hexagonal Y<sub>3</sub>MnGaS<sub>7</sub> in P6<sub>3</sub>, #173; DFT (r2SCAN); hull distance 12 meV per atom; E<sub>coh</sub> 5.11 eV atom⁻¹; crystallographic density D<sub>x</sub> 4.09 g/cc
Mg2HgS3 in Fdd2, interstitial S; hybrid DFT (HSE06); (2+/0) CTL above the VBM 0.85 eV; (2+/0) CTL below the CBM 1.89 eV
hexagonal Hf<sub>2</sub>CSb in P6<sub>3</sub>/mmc, #194, neutral vacant carbon site (VC), 32-atom supercell; DFT (r2SCAN); electronic DOS in a window of about ±0.4 eV centered on the Fermi energy 0.455 states/eV per atom
monoclinic Cs<sub>3</sub>AlO<sub>3</sub> in P2<sub>1</sub>/c, #14, at a temperature of 300 K; DFT (r2SCAN); frequency at 50% cumulative lattice thermal conductivity 27 cm-1; frequency at 90% cumulative lattice thermal conductivity 295 cm-1
rhombohedral InSbSeTe<sub>2</sub> in R-3m, #166, ordering with R-3m symmetry, 33% of pairs unlike; r2SCAN+D3(BJ); atomic volume 30 Å3/atom
monoclinic Ga<sub>4</sub>Sb<sub>3</sub>As in C2, #5; r2SCAN+rVV10; theoretical E<sub>gap</sub> 0.5 eV [experiment: GaAs0.25Sb0.75 (alloy, F-43m): band gap = 0.68 eV (polycrystal, 300 K, optical)]
triclinic RbNaSiS<sub>3</sub> in P-1, #2; r2SCAN+rVV10; effective electron mass at 16° to the [1−1−1] direction 0.80 m_e; electron effective mass at 15° from the a axis 1.7 m_e; electron effective mass at 24° from the normal to the ac plane 3.4 m_e
Ca5Au2 on 3C-SiC(001); DFT (r2SCAN); interfacial energy 1.54 J/m^2
BeP2N4 in R-3; DFT (r2SCAN); dE_g/dP 7.9 meV/GPa; theoretical volume deformation potential of the band gap a<sub>V</sub> -1.89 eV; theoretical slope of the minimum direct gap vs. ln(V/V<sub>0</sub>) -1.88 eV; bulk modulus B 238 GPa
monoclinic La<sub>2</sub>AgTe<sub>4</sub> in P2<sub>1</sub>/m, #11; r2SCAN+rVV10; minimum silver–tellurium bond distance d<sub>min</sub> 2.69 Å; minimum lanthanum–tellurium bond distance d<sub>min</sub> 3.17 Å
hexagonal Hf<sub>2</sub>InB in P6<sub>3</sub>/mmc, #194; DFT (r2SCAN); elongation of the equilibrium crystal shape 1; flatness of the Wulff polyhedron 1.03; percentage area of the main crystallographic form in the equilibrium habit 40 %; Wulff-averaged surface energy 1.76 J/m^2; E<sub>form</sub> (5 nm NP) -0.244 eV atom⁻¹; Wulff shape sphericity Ψ 0.93
monoclinic Eu(NH<sub>3</sub>)<sub>2</sub>Cl<sub>2</sub> in C2/m, #12; r2SCAN+rVV10 shifted to the HSE06 gap; index of refraction at 46° to the a-axis for a wavelength of 589 nm 1.55; refractive index n for 589 nm light polarised at 41° to the c axis 1.61; refractive index for 589 nm light polarised parallel to the b-axis 1.65
hexagonal Mo<sub>2</sub>TeSe<sub>3</sub> in P-6m2, #187, at a temperature of 300 K; r2SCAN+rVV10; phonon thermal conductivity 26 W m-1 K-1; lattice contribution to thermal conductivity in the isotopically pure limit 29 W m-1 K-1; lattice thermal conductivity including grain-boundary scattering (100 nm grains) 12 W m-1 K-1; phonon thermal diffusivity 15 mm²/s; volumetric heat capacity at constant volume 1.76 MJ/(m³ K); heat-capacity-weighted relative anharmonic linewidth (% of phonon frequency) 0.36
tetragonal Ag<sub>3</sub>Cu in I4/mmm, #139; DFT (PBEsol); electronic DOS in a window of about ±0.2 eV centered on the Fermi energy 0.278 states/eV per atom; ⟨v<sub>F</sub>⟩ 12.53 10⁵ m/s
orthorhombic Hf<sub>6</sub>FePt<sub>2</sub> in Amm2, #38; DFT (r2SCAN); net magnetization 0.0 μB per atom
orthorhombic TiMoAuAl in Pmmm, #47; DFT (r2SCAN); volume-normalised absorption cross-section of a small spherical particle in water over 400–700 nm 12 μm²/μm³; volume-normalised absorption cross-section of a small spherical particle in water over 700–1350 nm 4.2 μm²/μm³
cubic LiZrIrPb in F-43m, #216; DFT (r2SCAN); harmonic mean of the directional hole effective masses 0.604 m_e
RbKCdH4 in Cmcm; DFT (r2SCAN); energy offset between the first and second valence bands 0.58 eV
GaAs (gallium monoarsenide), vacancy–indium complex (VAs–InGa); DFT (r2SCAN) (remark: v_As can rearrange into a lower defect); pairing energy (isolated defects minus complex) for In<sub>Ga</sub><sup>0</sup> + Va<sub>As</sub><sup>+</sup> → (In<sub>Ga</sub>-Va<sub>As</sub>)<sup>+</sup> 0.64 eV; pairing energy (isolated defects minus complex) for In<sub>Ga</sub><sup>0</sup> + Va<sub>As</sub><sup>-</sup> → (In<sub>Ga</sub>-Va<sub>As</sub>)<sup>-</sup> 0.53 eV
CdS in R3m; DSH; theoretical minimum direct band gap 2.543 eV [experiment: CdS (P63mc): band gap = 2.4 eV (295 K)]
K8ThMo6O24 in P-1; DFT (r2SCAN); theoretical lowest direct bandgap 4.42 eV; theoretical SOC-corrected band gap 4.42 eV
tetragonal NbAs(101) deposited on cubic ScNiSb(110); r2SCAN+rVV10 with HSE06 band edges (remark: this method failed a lab check: a barrier's change between two metals on one substrate); n-SBH 0.324 eV; p-SBH 0.0363 eV
V2CoNiIr2Al2 in P-4m2; DFT (r2SCAN); main component V<sub>zz</sub> of the EFG tensor at Al -0.24 ×10²¹ V/m²; asymmetry parameter of the electric field gradient at Al 0.51; magnitude of the Al quadrupole coupling constant 0.866 MHz; position of the highest-frequency peak in the aluminum NQR spectrum 0.249 MHz
orthorhombic C<sub>5</sub>H<sub>4</sub>BF<sub>3</sub>N<sub>2</sub>O<sub>3</sub> in Pca2<sub>1</sub>, #29; r2SCAN+rVV10; O 2p electron count per atom (filled states) 4.4; DOS-weighted average of E − E<sub>VBM</sub> over occupied O 2p states -2.46 eV; N 2p electron count per atom (filled states) 2.3; DOS-weighted average of E − E<sub>VBM</sub> over occupied N 2p states -6.40 eV; F 2p electron count per atom (filled states) 5.6; DOS-weighted average of E − E<sub>VBM</sub> over occupied F 2p states -2.98 eV
hexagonal YCo<sub>5</sub> in P6/mmm, #191, +2% strain along the [11-20] axis, no transverse cell relaxation; SevenNet-0 (machine-learned potential); strain-induced change in total energy 3.092 meV per atom; tension-positive uniaxial stress 3.473 GPa
orthorhombic Ca<sub>5</sub>Ga<sub>2</sub>N<sub>4</sub> in Cmce, #64, at a temperature of 600 K; DFT (r2SCAN) (remark: metallic, and in good metals electrons carry most of the heat; the lattice part leaves out scattering by electrons, so may be too high); κ<sub>L</sub>,a 2.6 W m-1 K-1; LTC along the b-axis 2.7 W m-1 K-1; phonon thermal conductivity parallel to c 2.1 W m-1 K-1
orthorhombic LaYPt<sub>2</sub> in Amm2, #38; DFT (r2SCAN); bulk resistivity at room temperature 19 uOhm cm
Cs2Te2S in P21, (101) surface; r2SCAN+rVV10; specific surface energy 0.3 J/m^2
rhombohedral NiGa<sub>2</sub>O<sub>4</sub> (nickel gallium oxide) in R3m, #160; r2SCAN+U; m* of holes parallel to the (001) plane 4.7 m_e; hole effective mass along the c axis 19 m_e
monoclinic BaBi<sub>2</sub>Ga<sub>2</sub>O<sub>7</sub> in C2, #5, at a temperature of 600 K; DFT (r2SCAN); median MFP of heat-carrying phonons 7.5 nm; κ-weighted median phonon speed 1.7 km/s; τ<sub>median</sub> of heat-conducting phonons 4.2 ps
InAlO3 in P63/mmc; hybrid DFT (HSE06); atomic volume 11 Å3/atom
Li2ScHfN3 in P2/m; DFT (r2SCAN); shear modulus of elasticity 136 GPa; elastic modulus 317 GPa